## trigonal AcGaRuO6 (actinium gallium ruthenium oxide) (P-31c, No. 163)
r²SCAN results
separation of the two highest valence bands in the VBM spin channel: 0.00 eV

## cubic Ag3CrO4F (P-43m, No. 215)
r2SCAN + spin-orbit coupling results
remark: The undoped crystal's own electrons and holes change the coefficient by 10 μV/K or more up to 10¹⁸ per cm³ at 900 K, and the second set's often at heavier doping and lower temperature too. Those values hang on the gap, and on giving electrons and holes the same relaxation time. r2SCAN usually makes a gap too narrow. HSE06 gives these bands a gap of 2.45 eV
thermoelectric power of the undoped crystal at 900 K: 252 μV/K